Crystal & Symmetry & Theory & Remark & Result \\
\hline
ζ-Mn$_{2}$N & - & r2SCAN meta-GGA & other calculations of this phase find no net moment & magnetic moment per formula unit 5.06 μB \\
ThSiAs & P4/nmm & r2SCAN+rVV10 & - & net magnetic moment 0.00 μB/formula unit \\
Fe$_{3}$CdO$_{4}$ & No. 166 & PBEsol+SOC & - & net magnetic moment 0.00 μB per formula unit \\
o-MnTbO$_{3}$ & - & DFT (PBEsol) & in its own antiferromagnetic order; 4f moments left out & total magnetic moment 0.00 μB per formula unit \\
corundum-type Ga$_{2}$O$_{3}$ & - & B3LYP & - & net moment per formula unit 0.00 μB \\
MoAl$_{16}$Ga$_{8}$In$_{7}$O$_{48}$ & No. 5 & r2SCAN meta-GGA & the magnetic order is undecided & total magnetic moment per formula unit 3.00 μB \\
IrMnCaSi$_{2}$ & No. 119 & r2SCAN meta-GGA & - & magnetic moment 2.68 μB/formula unit \\
V$_{2}$Cs$_{4}$S$_{5}$ & No. 8 & HSE06 hybrid DFT & another spin order may be lower & total spin moment 4.00 μB/formula unit \\
ZrCd$_{8}$Ag$_{16}$Si$_{7}$S$_{32}$ & No. 8 & r2SCANh & - & total spin moment per formula unit 0.00 μB \\
H4Pb2CuO4Cl2 & P4mm & r2SCAN meta-GGA & other calculations of this phase find no net moment & total magnetic moment per formula unit 1.00 μ_B \\
GaMgSc & No. 216 & r2SCAN meta-GGA & - & total magnetic moment 0.00 μB per formula unit \\
Ga3AsO6 & Pm & r2SCAN+D4 & - & magnetic moment 0.00 μB per formula unit \\
VZnLa$_{2}$O$_{6}$ & No. 123 & DFT (PBE) & another spin order may be lower & net magnetic moment 0.94 μB/formula unit \\
GeSiB5 & C2 & DFT (PBEsol) & - & net magnetic moment 0.00 μB per formula unit \\
Zr$_{8}$Hf$_{7}$BiO$_{32}$ & No. 111 & r2SCAN meta-GGA & - & total spin moment per formula unit 0.00 μB \\
SnYCaN$_{3}$ & No. 156 & r2SCAN meta-GGA & - & magnetic moment 0.00 μB per formula unit \\
La8Sc7MoO24 & P-1 & HSE06 hybrid DFT & - & total spin moment 0.00 μB/formula unit \\
LaIr3 & R-3m & vdW-DF2 & - & magnetic moment 0.00 μB per formula unit \\
ScZnCsSe$_{3}$ & No. 63 & HSE06 hybrid DFT & - & net magnetic moment 0.00 μB per formula unit \\
Fe$_{2}$CaSrO$_{6}$ & No. 123 & DFT (PBE) & another spin order may be lower & net magnetic moment 6.94 μB per formula unit \\
Li2InBS4 & Pc & HSE06 hybrid DFT & - & magnetic moment 0.00 μB per formula unit \\
Al$_{3}$AgP$_{2}$S$_{2}$ & No. 26 & r2SCAN meta-GGA & - & magnetic moment 0.00 μB/formula unit \\
cubic V$_{4}$GaS$_{8}$ & - & B3LYP & - & total spin moment 7.00 μB per formula unit \\
NbLaS$_{4}$ & No. 13 & r2SCAN+rVV10 & - & net magnetic moment 0.00 μB per formula unit \\